Calculated properties

According to HSE06, MgAg2SiSe4 (#121) (+1.5% strain applied along the [001] axis) has a strain averaged over the two transverse directions of -0.575 %.